First-principles data

| compound | symmetry | method | unit cell volume [Å³] | number of atoms in the cell |
|---|---|---|---|---|
| Ba(OH)2 | Imm2, orthorhombic | r2SCAN+rVV10 | 134.8 | 10 |